Calculated properties

formula; symmetry; method; high-frequency dielectric constant; ionic permittivity; refraction index; Δn; sub-gap reflectivity R; high-frequency polarizability α_∞ [Å³ per formula unit]
trigonal Mn4Ta2O9; P-3c1; r²SCAN+U and HSE06; 4.28; 11.9; 2.07; 0.065; 0.121; 22.0